Computed values

Formula  Symmetry  Theory  Remark  Result
trigonal TiZrSr4Ge2O12  P3_221  r²SCAN  -  cell volume V 720.0 Å³; number of formula units Z 3
monoclinic Co2La3Ge4  C2/m  PBEsol  -  unit cell volume (Z = 2) 367.6 Å³
tetragonal NiPd4Fe4Mn  P4mm  PET-OMat-S (machine-learned potential)  -  unit cell volume (Z = 1) 134.9 Å³; volume per atom 13.49 Å³
half-Heusler PbAuSc  -  r²SCAN  -  conventional cell volume (Z = 4) 285.3 Å³
orthorhombic Mg7S3Te4  Imm2  r²SCAN  -  unit cell volume 797.0 Å³; number of formula units Z 2; volume per atom 28.46 Å³
orthorhombic HfNAt  Pmmn  rev-vdW-DF2  -  unit cell volume (6 atoms) 149.0 Å³
GdSeF  P4/nmm  r²SCAN  -  unit cell volume 109.9 Å³; number of formula units Z 2
tetragonal Au8ZrHf  P4/m  r2SCAN+rVV10  -  unit-cell volume 176.5 Å³; number of formula units Z 1; volume per atom 17.65 Å³
rhombohedral LiNO3  R-3c  revPBE  -  unit cell volume (hexagonal axes, Z = 6) 327.6 Å³
cubic Ti3HfN4  Pm-3m  PBEsol  -  volume of the conventional unit cell 79.39 Å³; number of formula units Z 1
cubic BiIn2Se  Fd-3m  PET-OMat-S (machine-learned potential)  -  conventional cell volume (Z = 16) 1847 Å³
K3GaF6  Fm-3m  PBE  -  volume of the conventional unit cell 697.6 Å³; number of atoms in the cell 40
orthorhombic InCeCs2Cl6  Pmmn  r2SCAN+U  -  unit cell volume (20 atoms) 782.2 Å³; volume per atom 39.11 Å³
tetragonal Ag4SrGe3  P4/mmm  HSE06  -  volume of the unit cell 167.6 Å³; number of formula units Z 1
Hf2MoS3Te3  Cm  rev-vdW-DF2  -  volume of the conventional unit cell (18 atoms) 427.3 Å³
trigonal Si2Sb2Te  P-3  r2SCAN+rVV10  -  unit cell volume 2027 Å³; number of formula units Z 14
Ti6Ga3C2  P63/mcm  r²SCAN  -  cell volume V 323.8 Å³; number of formula units Z 2
Mn2FePtPd2  P4mm  r2SCAN+rVV10  not the ground state  unit cell volume 86.72 Å³; number of atoms in the cell 6
L12 PdNi3  -  r²SCAN  -  unit cell volume (4 atoms) 47.00 Å³
monoclinic CuGeSiP3  Cm  HSE06  -  cell volume V (12 atoms) 223.0 Å³
C15b Ni4YMg  -  HSE06  -  unit cell volume 335.4 Å³; number of formula units Z 4
cubic SnTiPt2  Fm-3m  r2SCAN+rVV10  -  volume of the conventional unit cell (Z = 4) 266.9 Å³
hexagonal BeScP  P6_3/mmc  r²SCAN  -  volume of the conventional unit cell 82.14 Å³; number of atoms in the cell 6
tetragonal AuZrMg  P4/nmm  EAM (force field)  -  conventional cell volume (Z = 2) 127.3 Å³